DFT results

Calculations on the Ge-Ge pair (Ge_{Si}–Ge_{Si}) in α-quartz silica (space group P3221) with PBE0 (remark: Ge_Si–Ge_Si(-2) has rearranged away from the named sites; some electrons of Ge_Si–Ge_Si(-2) may be the host's own; the host may rearrange around Ge_Si–Ge_Si(-2)) yield a (−2/0) CTL above the VBM of 7.41 eV.
With r2SCAN, we obtain for tetragonal LaMg8Zn4 (space group I4/mmm) an elastic shear modulus of 39.9 GPa, a Young's modulus of 95.2 GPa, a transverse contraction ratio of 0.19, a mass per unit volume of 3.74 g/cm^3, a bulk modulus B of 51.3 GPa and an elastic anisotropy (universal index) of 0.10.
Calculations on orthorhombic CaZnSnO4 (space group Imma) with r2SCAN yield a bulk-to-shear modulus ratio of 4.42, a longitudinal sound velocity of 5.82 km s⁻¹, a shear wave velocity of 2.43 km s⁻¹, a Debye velocity of 2.74 km s⁻¹, a TD of 346 K and a minimum phonon thermal conductivity of 1.1 W m-1 K-1.
With r2SCAN, we obtain for Mg2Cu (space group Fddd) a width of the hyperbolic energy window of 0.00 eV, a chroma C* of 4, a L* value of 95, a CIELAB a* of -1, a CIE 1976 colour parameter b* of 3 and a minimum plasma energy over polarizations of 5.22 eV.
Calculations on K3LuTa2O8 (space group P-3m1) (on the lattice of K3LuV2O8) with HSE06 yield a calculated minimum direct band gap of 6.090 eV.
Calculations on monoclinic potassium hexachlorotungstate(IV) (space group C2/m) with HSE06 yield a calculated smallest direct band-gap energy Eg,dir of 1.51 eV.
With PBE+D3, we obtain for MAX-phase Ti2GeC an a-axis length of 3.048 Å and a c of 12.875 Å. As measured, it has a = 3.07, c = 12.93 Å (MAX phase).
With r2SCAN, we obtain for monoclinic Co2Ni2Rh (space group C2/m) a CIELAB lightness L* of 85, an a* value of 1, a color parameter b* of 0.00 and a C* of 1.
With r2SCAN, we obtain for the (100) Heusler YPd2Sb surface (top layer 2 Pd, then YSb) a work function φ of 4.2 eV.
Calculations on orthorhombic Ag2ThF6 (space group Immm) with r2SCAN yield a nearest-neighbour bond length d(Th–F) of 2.28 Å and a nearest-neighbour bond length d(Ag–F) of 2.52 Å.
Calculations on the (211) cubic Ni2FeGa surface (space group Fm-3m) with r2SCAN yield an E_surf of 2.0 J/m^2.
With HSE06, we obtain for YbHf(PO4)2 (space group C2/m) a calculated smallest direct band-gap energy Eg,dir of 2.01 eV, a calculated electronic band gap Eg with SOC included of 1.40 eV and a calculated lowest direct bandgap including spin-orbit interaction of 1.40 eV.
Calculations on orthorhombic Fr3AgF4 (space group Immm) with r2SCAN yield a hull distance of 31 meV/atom, a mass per unit volume of 6.84 g/cm^3 and an energy of formation including the spin-orbit interaction of -2.352 eV per atom.
With r2SCAN+DMFT at 600 K with a fixed double counting, paramagnetic, with an assumed rate for phonons, we obtain for orthorhombic Mn3Fe13 (space group Amm2) an electrical resistivity at 600 K from dynamical mean-field theory of 74 micro-ohm cm and a S (DMFT, 600 K) of -1.1 μV/K.
With HSE06, we obtain for orthorhombic Sr2CdO3 (space group Imm2) (biaxially strained by +1.6% in the (001) plane) a lowest optical-branch frequency at the BZ center (negative for an imaginary mode) of -56.41 cm^-1.
With r2SCAN shifted to the HSE06 gap, we obtain for Ca2FeN2 (space group Pnma) a calculated onset energy in excess of the band gap Eg of 0.22 eV, a direct-transition absorption onset at α = 10 × 10⁴ cm⁻¹ of 2.28 eV, a direct absorption coefficient at 589 nm of 5.5 per μm and a η_max of an ideal 0.5 μm thick solar cell (direct transitions only) of 21.8 %.
With r2SCAN+rVV10, we obtain for tetragonal Cu3InTe4 (space group P-4m2) an EF-referenced center of mass of the occupied Te 5s partial DOS of -11.40 eV, a 5p-projected electron count per Te site in the occupied bands of 4.5 and an EF-referenced center of mass of the occupied Te 5p partial DOS of -2.94 eV.
Calculations on matlockite-type calcium hydride bromide (temperature: 600 K) with r2SCAN+rVV10 yield a median phonon MFP for thermal transport of 7.3 nm, a median heat-carrier speed of 2.5 km s⁻¹ and a median τph (heat carriers) of 2.8 ps.
Calculations on tetragonal Sr2Pt4Zn3Ga (space group P-4m2) with r2SCAN yield an ε″ (interband, 0.5 eV) of 59, an ε″ (interband, 0.75 eV) of 43, an ε″ (interband, 1 eV) of 36, an ε″ (interband, 1.25 eV) of 32, an ε″ (interband, 1.5 eV) of 26 and an ε″ (interband, 2 eV) of 18.
With r2SCAN+rVV10, we obtain for body-centered cubic W (110)/CoGa (110) a work of separation W_sep of 4.83 J/m^2, a shortest nearest-neighbour distance across the interface of 2.55 Å and a CPD of -0.257 eV.
Calculations on Sc4AsP3 (space group Cmmm) with r2SCAN yield a CIELAB lightness L* of 70, an a* value of 0.00, a color parameter b* of 2 and a C* of 2.
Calculations on tetragonal CsPb2Br5 with HSE06+D3 yield a mean atomic volume of 33 Å^3/atom.
Calculations on the 193Ir Mössbauer spectrum of MoCo2Ir (space group Cmcm) with r2SCAN yield an Ir isomer shift relative to Ir metal of 1.39 mm/s.
With r2SCAN + SOC, we obtain for holes in PbZrO3 (space group R-3c) a highest power factor normalised by the relaxation time at room temperature of 12 ×10¹⁰ W/(m K² s), a highest power factor normalised by the relaxation time at 600 K of 33 ×10¹⁰ W/(m K² s) and a highest power factor normalised by the relaxation time at 900 K of 50 ×10¹⁰ W/(m K² s).